Calculated properties

r2SCAN meta-GGA gives CaB₂O₄ [P6₃] an ω_max(Γ) without LO-TO splitting of 1255 1/cm, a strength of the most intense infrared absorption line from 770 to 1250 cm⁻¹, normalised to the whole-spectrum total of 20 %, an IR intensity of the strongest mode between 770 and 1250 cm⁻¹ of 1344 km/mol per formula unit, a summed intensity of all IR-active modes within 770–1250 cm⁻¹ per unit volume of 82.79 km/mol per Å³ and a wavenumber of the most intense infrared band in the 770–1250 cm⁻¹ region of 869 1/cm.
r2SCAN meta-GGA predicts that V₂Mn₃Ga [Cmmm] has an electric field gradient Vzz at V of -0.77 ×10²¹ V/m², a V quadrupolar asymmetry parameter ηQ of 0.56, an absolute value of eQV_zz/h at the vanadium nucleus of 0.972 MHz, a highest V NQR frequency of 0.201 MHz, an electric field gradient Vzz at Ga of 3.99 ×10²¹ V/m² and a Ga quadrupolar asymmetry parameter ηQ of 0.27.
r2SCAN+rVV10 predicts that Cs₂CaPuCl₆ [Fm3̄m] has a net spin moment of 0.60 μB per atom.
r2SCAN meta-GGA gives Ti₆Ru₇Al₁₆ [Fm3̄m] a density of states at the Fermi level of 0.57 per eV per atom.
r2SCAN meta-GGA predicts that RbHgScF₆ [P312] has a lowest ω_opt(Γ) (< 0 if imaginary) of 41.11 1/cm, a mean clamped-ion dielectric constant of 2.141, a n_avg (long-wavelength limit, mean over directions) of 1.463 and a signed birefringence (nε − nω) of -0.104.
r2SCAN + SOC gives holes in CaCuSb [P63/mmc] (remark: The undoped crystal's own electrons and holes change the coefficient by 10 μV/K or more up to 10¹⁹ per cm³ at 300 K, up to 10²⁰ at 600 K and up to 10²⁰ at 900 K, and the second set's often at heavier doping and lower temperature too. Those values, of which some even have their sign reversed, hang on the overlap, and on giving electrons and holes the same relaxation time. r2SCAN can close a real gap. HSE06 gives these bands a gap of 0.11 eV) a largest ratio of power factor to scattering time at 300 K of 2.2 ×10¹⁰ W/(m K² s), a largest ratio of power factor to scattering time at 600 K of 8.4 ×10¹⁰ W/(m K² s) and a largest ratio of power factor to scattering time at 900 K of 16 ×10¹⁰ W/(m K² s).
r2SCAN meta-GGA predicts that YMnSi [P4/nmm] (remark: metallic, and in good metals electrons carry most of the heat) has a K/μ of 1.30, a vl of 5.95 km/s, a shear-wave speed cs of 3.66 km/s, a Debye sound velocity vD of 4.04 km/s, a T_Debye of 449 K and an amorphous limit of the lattice thermal conductivity of 1.0 W/mK.
r2SCAN meta-GGA predicts that LaHfTaN₃ [P2₁/m] has an ε2 at 0.5 eV excluding the intraband (Drude) term of 30, an ε2 at 0.75 eV excluding the intraband (Drude) term of 24, an ε2 at 1 eV excluding the intraband (Drude) term of 14, an ε2 at 1.25 eV excluding the intraband (Drude) term of 13, an ε2 at 1.5 eV excluding the intraband (Drude) term of 14 and an ε2 at 2 eV excluding the intraband (Drude) term of 9.1.
HSE06 hybrid DFT gives a (100) slab of EuPtGe₃ [I4mm] (8.9 Å film) a WF of 4.30 eV.
r2SCAN meta-GGA predicts that Ni₆SiAs [P4/mmm] has a ħω_p (intraband, unscreened) of 2.92 eV, a minimum unscreened plasma energy over polarizations of 2.62 eV, a lowest plasmon excitation energy of 19.74 eV, a plasmonic quality factor −ε1/ε2 at 633 nm of 0.49, an αs (opaque sample) of 37 % and a daylight transmission at 10 nm thickness of 19 %.
rVV10 gives TeP₂O₆F₂ [P3̄] (+1% biaxial strain in the (0001) plane) a lowest ω_opt(Γ) (< 0 if imaginary) of 62.60 1/cm.
Boltzmann equation in r2SCAN+rVV10 predicts that TaNbSiTe4 [P21/c] (temperature: 300) (remark: without scattering by electrons) has an orientation-averaged phonon thermal conductivity at 300 K from r²SCAN Boltzmann transport calculations of 10.67 W/mK and a 300 K lattice thermal conductivity (LTC) in the lowest-κ direction from r2SCAN Boltzmann transport calculations of 1.10 W/mK.
r2SCAN meta-GGA predicts that TiSnGe₂O₈ [Imm2] (on the lattice of HfSnGe2O8) has a calculated electronic band gap of 1.84 eV.
r2SCAN+rVV10 gives Tl₃TiBr₇ [Cm] a V/N of 33.8 Å³ per atom.
r2SCAN meta-GGA predicts that Pt₅Cu [Cmmm] has a density of states at the Fermi level of 0.89 per eV per atom.
r2SCAN+rVV10 gives K₂NbBr₄F₂ [C2/m] a Nb–F nearest-neighbor distance of 1.90 angstrom, a Nb–Br nearest-neighbor distance of 2.61 angstrom and a K–F nearest-neighbor distance of 3.15 angstrom.
rSCAN gives Hf₃Pb [Pm3̄m] a N(E) within ~0.4 eV of EF of 0.944 states/eV per atom.
r2SCAN+rVV10 predicts that PtTe₂Se₂ [C2/m] has an avg. Bader vol. (Pt) of 20.6 Å3, an avg. Bader vol. (Te) of 28.9 Å3 and an avg. Bader vol. (Se) of 29.8 Å3.
r2SCAN meta-GGA gives YCoBC [P4/nmm] a net spin moment of 0.00 μB per atom.
DFT (PBEsol) gives murdochite-type Mg₆MnO₈ (-0.5% uniaxial strain along [001]) a net spin moment of 0.20 μB per atom.
r2SCAN meta-GGA predicts that Ca2MgS3 [P-3m1] (at 600 K) has a phonon thermal conductivity along the a axis of 3.8 W/mK, a b-direction phonon thermal conductivity kph of 3.8 W/mK and a c-axis lattice thermal conductivity of 4.5 W/mK.
r2SCAN+rVV10 gives In3Te [P4/mmm] a V/N of 28.0 Å³ per atom.
r2SCAN+rVV10 with HSE06 band edges predicts that the MgBe₂N₂(0001)/CuInSe₂(103) heterojunction has a valence-band offset (MgBe₂N₂ minus CuInSe₂) of -0.254 eV and a conduction-band offset (MgBe₂N₂ minus CuInSe₂) of 4.43 eV.
r2SCAN meta-GGA predicts that a (110) slab of TiNb [P4/nmm] (6.9 Å film) has a mean distance to the closest neighbouring atom of 2.693 angstrom, a film thickness (nucleus to nucleus) of 4.551 angstrom and a shortest interatomic distance d_min of 2.653 angstrom.
r2SCAN meta-GGA gives Sc₂RuGe₂ [C2/m] a V/N of 18.0 Å³ per atom.
DFT (PBEsol) predicts that MnCu₃ [I4/mmm] has a minority-spin electron-phonon coupling constant λ of 0.19 and a minority-spin transport electron-phonon coupling constant of 0.23.
r2SCAN+D3(BJ) predicts that AlSe [P6₃/mmc] has a V/N of 19.8 Å³ per atom.
HSE06 hybrid DFT predicts that Ti2Ag5Au [Cmmm] (remark: doubtful) has a frequency of the highest optical mode at Γ in the computed cell of 214.3 1/cm.
r2SCAN meta-GGA gives Y₂Pt₄InGa₃ [P4̄m2] an Y 4d contribution to N(EF) in states per eV per Y atom of 0.73, a Pt 5d contribution to N(EF) in states per eV per Pt atom of 0.23, an In 5s contribution to N(EF) in states per eV per In atom of 0.054, an In 5p contribution to N(EF) in states per eV per In atom of 0.59, a Ga 4s contribution to N(EF) in states per eV per Ga atom of 0.043 and a Ga 4p contribution to N(EF) in states per eV per Ga atom of 0.45.
DFT (PBEsol) predicts that Rh₅Fe [P4/mmm] (at 10 GPa) (remark: not the ground state) has a volume change of -3.440 %.
r2SCAN + SOC predicts that p-type conduction in monoclinic Rb₂KYF₆ (remark: The holes are so heavy that they may hop rather than move in bands, which the calculation assumes) has a Seebeck coefficient α for a doping density of 1e+18/cm³ at 300 K of 842 μV/K, a Seebeck coefficient α for a doping density of 1e+19/cm³ at 300 K of 643 μV/K, a Seebeck coefficient α for a doping density of 1e+20/cm³ at 300 K of 445 μV/K and a Seebeck coefficient α for a doping density of 1e+21/cm³ at 300 K of 247 μV/K.
r2SCAN meta-GGA gives Ca₂Ni₄RhSb₃ [P4̄m2] a ΔEf of -0.48 eV atom⁻¹.